First-principles data

Q: What does DFT (r2SCAN) give for orthorhombic Sc$_2$SbO (Pmmn)?
A: The volume of the unit cell is 144.2 Å³, the number of atoms in the cell is 8 and the volume per atom is 18.02 Å³.

Task: estimate the hybrid DFT (HSE06) result for rhombohedral Pb$_3$CdS$_2$Se$_2$ (R3m).
Answer: volume of the unit cell (hexagonal axes, 24 atoms) 629.0 Å³ and volume per atom 26.21 Å³

Task: estimate the r2SCAN+D3(BJ) result for Pd5SnTe2 (I4/mmm).
Answer: volume of the unit cell (Z = 2) 313.9 Å³

Task: estimate the DFT (PBE) result for tetragonal Sr$_2$PNbO$_6$ (P4/mmm).
Answer: volume of the unit cell (10 atoms) 129.0 Å³

Task: estimate the DFT (PBEsol) result for rhombohedral In$_2$GaAl$_2$P$_5$ (R3m).
Answer: volume of the unit cell (hexagonal axes, 30 atoms) 668.3 Å³

Task: estimate the DFT (PBEsol) result for trigonal Hg$_4$S$_2$SeTe (P3m1).
Answer: volume of the unit cell 228.5 Å³, number of formula units Z 1 and volume per atom 28.56 Å³

Q: What does DFT (PBEsol) give for Al2C (P63/mmc)?
A: The volume of the unit cell (6 atoms) is 78.67 Å³.

Task: estimate the BLYP result for hexagonal CaNiCu$_4$ (P-6m2).
Answer: volume of the unit cell 94.41 Å³, number of formula units Z 1 and volume per atom 15.73 Å³